Simulation summary

Crystal; Space group; Theory; Result
ScSCl; Pmmn; HSE06+D3; "unit cell volume 142.3 Å³; number of atoms in the cell 6; volume per atom 23.72 Å³"
Ti4NbIn5; P4/mmm; r2SCAN; unit cell volume (10 atoms) 192.3 Å³
FeCd2Ag; P4/mmm; r2SCAN; unit cell volume (4 atoms) 69.88 Å³
CaZrTaN3; P3m1; r2SCAN; "unit cell volume (6 atoms) 72.84 Å³; volume per atom 12.14 Å³"
Ga5P2Sb3; I-4m2; PBEsol; "unit cell volume 498.4 Å³; number of atoms in the cell 20; volume per atom 24.92 Å³"
CdHg2S3; Imm2; Stillinger-Weber (force field); "unit cell volume 300.4 Å³; number of formula units Z 2"
YSc2AlN4; Cccm; PBE; unit cell volume (32 atoms) 376.7 Å³
K2CeCu2S4; C2/m; r2SCAN; "unit cell volume 405.7 Å³; number of formula units Z 2; volume per atom 22.54 Å³"
Y3Si2C2; I4/mmm; HSE06; unit cell volume (14 atoms) 249.5 Å³
Sr4Pt4InGaSn6; P1; PET-MAD-S 1.6 (machine-learned potential); "unit cell volume 396.7 Å³; number of atoms in the cell 16; volume per atom 24.79 Å³"
fcc Au; -; LDA; "unit cell volume 66.23 Å³; number of atoms in the cell 4; volume per atom 16.56 Å³"
Li3N; Cmcm; HSE06; unit cell volume (Z = 4) 133.0 Å³
PtGa; Pnma; r2SCAN; "unit cell volume 133.5 Å³; number of atoms in the cell 8; volume per atom 16.69 Å³"
Eu2MnGa8; P4/mmm; PBE+U; "unit cell volume 224.0 Å³; number of formula units Z 1"
Cs8Co2S5Br3; Cm; r2SCAN+rVV10; unit cell volume (Z = 2) 1338 Å³
La5Ga2Te; I4/mcm; r2SCAN; "unit cell volume 996.2 Å³; number of atoms in the cell 32"
Hf2VRu3As3; Ima2; PBE; "unit cell volume 567.0 Å³; number of atoms in the cell 36"
1T-CrTe2; P-3m1; optB88-vdW; unit cell volume (Z = 1) 78.45 Å³
Rh3Pt6Zn2Cd; C2/m; BLYP; "unit cell volume (Z = 2) 387.6 Å³; volume per atom 16.15 Å³"
Ca2AuAg; P4/mmm; HSE12s; "unit cell volume 101.6 Å³; number of atoms in the cell 4; volume per atom 25.41 Å³"
TiGeO4; I-4m2; r2SCAN; "unit cell volume 131.6 Å³; number of formula units Z 2"
InGa2N2Sb; P3m1; PBEsol; "unit cell volume 100.5 Å³; number of atoms in the cell 6"
Cs2Cd3Te4; Ibam; r2SCAN; "unit cell volume 1424 Å³; number of formula units Z 4"
NaSc(SeO3)2; Pnma; HSE06; "unit cell volume 583.6 Å³; number of atoms in the cell 40; volume per atom 14.59 Å³"